ZrS$_2$(0001) [P$\bar{3}$m1]/Si(100) [Fd$\bar{3}$m], fit 2; r2SCAN+rVV10; work of separation: 0.707 J/m²; shortest distance across: 2.21 Å; interface dipole: 0.530 eV